Computed values

| formula | space group | system | theory | layer thickness d (OD = 3, λ = 193 nm) [nm] | n_film(193 nm) | Im(ñ) of the film at 193 nm |
|---|---|---|---|---|---|---|
| La2CaC | #164 | gap: HSE06 | PBEsol, with independent particles | 75 | 0.92 | 1.51 |